MACE-MPA-0+D3(BJ) (machine-learned potential) run on Li3VO4 in C2/m, on the lattice of Li3NbO4 finished: bulk modulus = 68 GPa
r²SCAN run on Ir2Rh5Co2 in C2/m, monoclinic finished: computed band gap with spin-orbit coupling = 0.00 eV
r²SCAN run on GaCoGe in F-43m, cubic finished: states at the Fermi level per eV per atom of its element (Co 3d) = 1.03, states at the Fermi level per eV per atom of its element (Ga 4s) = 0.037, states at the Fermi level per eV per atom of its element (Ga 4p) = 0.29, states at the Fermi level per eV per atom of its element (Ge 4s) = 0.035, states at the Fermi level per eV per atom of its element (Ge 4p) = 0.36
r²SCAN+rVV10 shifted to the HSE06 gap run on Cd2GeCl6 in P-31m finished: refractive index at long wavelengths = 1.98, electronic permittivity = 3.92, refractive index at 589 nm = 2.04, birefringence at long wavelengths = 0.068, birefringence at 589 nm = 0.075, Abbe number = 24
r²SCAN run on SnGaYLa in Amm2, orthorhombic finished: nearest neighbours (Ga–Sn) = 2.78 Å, nearest neighbours (La–Ga) = 3.20 Å, nearest neighbours (Y–Sn) = 3.21 Å
r²SCAN with spin–orbit coupling run on CuLa2S4 in P2_1/c, monoclinic, hole transport finished: Seebeck coefficient at 300 K (doping 1e+18 per cm³) = 589 μV/K, Seebeck coefficient at 300 K (doping 1e+19 per cm³) = 391 μV/K, Seebeck coefficient at 300 K (doping 1e+20 per cm³) = 196 μV/K
r²SCAN with HSE06 band edges run on Y4Al2O9 (YAM) in P2_1/c, monoclinic, interstitial aluminum (Al_i), optimal growth conditions for forming the defect (remark: further charges may be stable) finished: formation energy with Fermi level in mid gap = -1.81 eV
r²SCAN+rVV10 run on C8H8Cl2N2 in P21/c finished: mean Bader charge (C) = 0.26 e, mean Bader charge (H) = 0.21 e, mean Bader charge (N) = -1.35 e, mean Bader charge (Cl) = -0.51 e
r²SCAN run on MnBeF6 in C2, monoclinic finished: density = 3.01 g/cm³, energy above competing phases = -2 meV/atom, cohesive energy = 4.46 eV/atom
r²SCAN+rVV10 with HSE06 band edges run on F-43m SiC (110) grown on Pa-3 SrN2O6 (110) finished: valence offset (film less substrate) = 3.81 eV, conduction offset (film less substrate) = 0.26 eV
PBEsol+DMFT at 600 K with a fixed double counting, paramagnetic run on NiMg2Pr in Cmcm, orthorhombic, double counting: fixed, bands: pbesol, kelvin: 600 (remark: 4f levels left out; 4f moments left out) finished: paramagnet's gap by DMFT = 0.0 eV, mass enhancement by DMFT = 1.07, electronic heat capacity coefficient γ by DMFT, per formula unit = 7.3 mJ/(mol K²), paramagnet's largest lasting local moment along one axis by DMFT = 0.04 μB, largest instantaneous local moment along one axis by DMFT = 0.92 μB
r²SCAN+rVV10 with HSE06 band edges run on Fm-3m SrF2 (110) grown on Pnma LaYO3 (100) finished: valence offset (film less substrate) = -4.28 eV, conduction offset (film less substrate) = -1.57 eV